Calculated properties

crystal, symmetry, system, method, remark, result, observed
CeZr2GeO8, No. 121, -, r2SCAN, -, avg. Bader vol. (Ce) 14.4 Å3; avg. Bader vol. (Zr) 10.2 Å3; avg. Bader vol. (Ge) 7.0 Å3; avg. Bader vol. (O) 12.4 Å3, -
Sc5HfAs6, C2/m, -, r2SCAN, -, d_NN(Hf–As) 2.71 angstrom; d_NN(Sc–As) 2.73 angstrom, -
aluminum niobium oxide AlNbO4, No. 65, under uniaxial strain of +1.5% in the [100] direction, HSE06, -, "calculated E_g^dir 2.990 eV; E_strained − E_unstrained 3.917 meV/atom; uniaxial stress (+ tensile, − compressive) 8.841 GPa", -
intermetallic ScPtZnAl, No. 216, -, r2SCAN, -, reflectance dip wavelength 440 nm; reflectivity at the dip wavelength 36 %, -
Sn2SeS, No. 31, holes, HSE06 + spin-orbit coupling, -, thermopower S with 1e+18 carriers/cm³ at 300 K 496 μV/K; thermopower S with 1e+19 carriers/cm³ at 300 K 298 μV/K; thermopower S with 1e+20 carriers/cm³ at 300 K 107 μV/K; thermopower S with 1e+21 carriers/cm³ at 300 K 23 μV/K, -
yttrium cobalt iridium silicide Y2CoIr3Si4, No. 115, -, r2SCAN, -, DOS(E_F) 0.51 per eV per atom, -
rubidium iron fluoride RbFeF3, No. 65, -, r²SCAN+U, -, electron effective mass m_n* (density of states) 22 m_e; effective density of states for electrons at T = 300 K 2.6e+21 per cm³; energy offset of the next same-spin conduction band 0.14 eV; density-of-states mass m_d* for holes 29 m_e; effective valence band density of states (300 K) 3.9e+21 per cm³; energy separation to the next valence band of the same spin 1.93 eV, -
palladium aluminum oxide PdAlO2, No. 166, -, r2SCAN, -, EFG V_zz (Al) 0.95 ×10²¹ V/m²; asymmetry parameter η of the Al EFG tensor 0.00; Al NQCC (absolute value) 3.36 MHz; highest nuclear quadrupole resonance frequency of aluminum 1.01 MHz; EFG V_zz (O) 5.72 ×10²¹ V/m²; asymmetry parameter η of the O EFG tensor 0.00, -
intermetallic Sr3Zn2Ga2, No. 12, -, r2SCAN, -, DOS(E_F) 0.65 per eV per atom, -
glassy Hf0.57Al0.43O1.28N0.34, -, -, r²SCAN+rVV10, a learned potential made the glass; this method failed its lab check; its conductivities tend to be low, AF thermal conductivity at 600 K 1.02 W m-1 K-1, -
SrCuScSe3, P21/m, -, r2SCAN, -, E_hull 6 meV/atom; cohesive energy per atom 4.57 eV atom⁻¹; density ρ 5.09 g/cc, -
silver indium gallium telluride Ag2InGaTe4, No. 82, -, HSE06 + spin-orbit coupling, -, n_i at 600 K 1e+15 per cm³; n_i at 900 K 4.5e+16 per cm³, -
intermetallic NiIr2Pt, No. 25, -, r2SCAN, -, volume-normalised absorption cross-section of a small spherical particle in water over 400–700 nm 8.2 μm²/μm³; volume-normalised absorption cross-section of a small spherical particle in water over 700–1350 nm 1.8 μm²/μm³, -
zinc telluride ZnTe, No. 186, -, r²SCAN+rVV10 and r²SCAN, -, largest thickness-shear coupling k² 0.0 %; largest effective transverse piezoelectric coefficient of a clamped film 0.04 C/m²; highest piezoelectric harvester figure of merit 0.02 GPa, -
Cu3O3F, No. 2, -, r2SCAN, -, effective hole mass 20° away from the [1−11] direction 1.3 m_e; effective hole mass 8° away from the [1−1−1] direction 3.7 m_e; effective hole mass 19° away from the [11−1] direction 5.2 m_e, -
wurtzite AlN, P63mc, -, r²SCAN0, "of the electrons alone, at long wavelengths", n 1.99; refractive index anisotropy (Δn) 0.0410, refractive index 2.15 (at 413.3 nm)
intermetallic Mg3Pd2Zn, No. 123, -, r2SCAN, -, G-modulus 35.0 GPa; elastic modulus (E) 92.1 GPa; Poisson's coefficient ν 0.32; density ρ 6.00 g/cc; bulk modulus B 83.1 GPa; universal anisotropy index A^U 3.3, -
cesium lanthanum bromide Cs3LaBr6, No. 15, -, r²SCAN+rVV10, -, V/N 41.1 Å³ per atom, -
intermetallic Ti4Os5Al, No. 123, -, r2SCAN, -, V/N 14.4 Å³ per atom, -
intermetallic NbV6Mo, No. 38, -, r2SCAN, "metallic, and in good metals electrons carry most of the heat", electronic thermal conductivity from the Wiedemann–Franz law at 300 K 17 W m-1 K-1; B/G ratio 3.19; speed of longitudinal sound waves 5.57 km/s; transverse sound velocity 2.62 km/s; mean acoustic wave velocity 2.95 km/s; Debye temperature (Θ_D) 361 K; minimum phonon thermal conductivity 1.0 W m-1 K-1, -
silver lead gold bromide Ag2PbAuBr8, No. 10, -, r²SCAN+rVV10, -, DOS(E_F) 0.46 per eV per atom, -
AlPS2Se2, No. 1, -, HSE06, -, incompressibility 22 GPa, -
rock-salt GaN, No. 225, -, HSE06, -, calculated direct gap E_g^dir 4.14 eV, "GaN (hexagonal, P63mc): band gap 3.5 eV (0 K)"
intermetallic MgRh4Al3, No. 123, -, r2SCAN, -, formation enthalpy -1.06 eV atom⁻¹, -
intermetallic ZrCuGa, No. 194, "(10-10)-oriented surface, top layer CuGa, then 2 Zr", r2SCAN, -, out-of-plane displacement of outer copper atoms (positive away from the slab centre) -0.03 angstrom; out-of-plane displacement of outer gallium atoms (positive away from the slab centre) 0.04 angstrom, -
intermetallic CoGaSn, No. 12, -, r2SCAN, -, 11 component of the elastic stiffness tensor in Voigt notation 236 GPa; 12 component of the elastic stiffness tensor in Voigt notation 72.7 GPa; 13 component of the elastic stiffness tensor in Voigt notation 66.6 GPa; 22 component of the elastic stiffness tensor in Voigt notation 130 GPa; 23 component of the elastic stiffness tensor in Voigt notation 72.0 GPa; 33 component of the elastic stiffness tensor in Voigt notation 144 GPa, -
intermetallic YRhSn2, No. 63, -, r2SCAN, -, G-modulus 38.5 GPa; elastic modulus (E) 102 GPa; Poisson's coefficient ν 0.33; density ρ 8.19 g/cc; bulk modulus B 97.8 GPa; universal anisotropy index A^U 1.1, -
Mn3GeC, No. 140, -, r²SCAN + spin-orbit coupling, -, total spin magnetisation (μ₀M_spin) 0.21 T, -
Ir3Te2Se4, C2/m, -, r2SCAN, -, 46 component of the elastic stiffness tensor in Voigt notation -6.2 GPa, -
potassium chloride KCl, -, -, PBEsol, -, static ε_r 5.2, "static permittivity 5.03 (298 K, at 10 kHz)"
intermetallic La5Pt, No. 8, -, r2SCAN, -, calculated electronic band gap 0.00 eV, -
Fr3NdSb2O6, No. 164, -, r2SCAN, -, formation enthalpy -2.04 eV atom⁻¹, -